DFT results

MS-B86bl gives MnTaMoIr [No. 216] (remark: doubtful) an electronic density of states near the Fermi level (within about 0.2 eV) of 0.763 states/eV per atom, a mean Fermi velocity ⟨v_F⟩ of 2.760 10⁵ m/s, a near-E_F spin polarization of 79.69 % and a maximum spin magnetic moment on a single atom of 3.368 Bohr magnetons.
DFT (r2SCAN) gives YPtAg2 [No. 139] an interband contribution to ε_2 at 0.5 eV of 16, an interband contribution to ε_2 at 0.75 eV of 13, an interband contribution to ε_2 at 1 eV of 15, an interband contribution to ε_2 at 1.25 eV of 13, an interband contribution to ε_2 at 1.5 eV of 13 and an interband contribution to ε_2 at 2 eV of 18.
DFT (r2SCAN) gives Ba4InSbO8 [No. 65] a 11 component of the elastic stiffness tensor in Voigt notation of 176 GPa, a 12 component of the elastic stiffness tensor in Voigt notation of 71.4 GPa, a 13 component of the elastic stiffness tensor in Voigt notation of 58.0 GPa, a 22 component of the elastic stiffness tensor in Voigt notation of 193 GPa, a 23 component of the elastic stiffness tensor in Voigt notation of 72.3 GPa and a 33 component of the elastic stiffness tensor in Voigt notation of 175 GPa.
LDA (VWN) gives YLaInSn [No. 216] an electronic density of states near the Fermi level (within about 0.2 eV) of 0.860 states/eV per atom and a mean Fermi velocity ⟨v_F⟩ of 4.016 10⁵ m/s.
DFT (r2SCAN) predicts that TiNb [No. 129] has a mean atoms-in-molecules (AIM) basin volume for Ti of 14.5 Å³ and a mean atoms-in-molecules (AIM) basin volume for Nb of 21.0 Å³.
PET-OMAD-S+D3(BJ) (machine-learned potential) gives InGeSbS [No. 156] a c44 of 21.51 GPa and a ν_H of 0.269.
DFT (r2SCAN) gives a random alloy of Au0.25Fe0.75 [Im-3m] a ΔE_f of 0.09 eV atom⁻¹.
r²SCAN with hybrid band edges gives a-B2Ge2O7/4H-SiC (remark: a learned potential made the glass; this method failed a lab check: barrier for electrons) a conduction band offset ΔE_c (positive if lower in the semiconductor) of 1.655 eV.